{"formula": "La2RhIn6Sn2", "sg": "P4/mmm", "xc": "r²SCAN", "In 5s orbital occupancy per atom": 1.2, "centroid of the occupied In 5s PDOS (EF = 0) [eV]": -5.47, "In 5p orbital occupancy per atom": 1.8, "centroid of the occupied In 5p PDOS (EF = 0) [eV]": -3.09, "Sn 5s orbital occupancy per atom": 1.4, "centroid of the occupied Sn 5s PDOS (EF = 0) [eV]": -7.14}